Crystal & Space group & Theory & Ratio of coherence conductivity κ$_c$ to total lattice thermal conductivity κ$_L$ at 300 K (BTE with the r2SCAN functional) [%] & r2SCAN Boltzmann-transport lattice thermal conductivity anisotropy (highest/lowest direction) at 300 K & Lattice contribution to the thermal conductivity along the least conducting axis at 300 K, calculated by solving the BTE with the r²SCAN functional [W m-1 K-1] & Average phonon linewidth-to-frequency ratio at 300 K from the Boltzmann transport equation with r2SCAN [%] & Tr(κ$_L$)/3 at 300 K from DFT (r2SCAN) and the Boltzmann transport equation [W m-1 K-1] \\
\hline
ScCuBaS$_3$ & Cmcm & Boltzmann equation in r2SCAN & 5.81 & 1.82 & 2.37 & 2.18 & 3.15 \\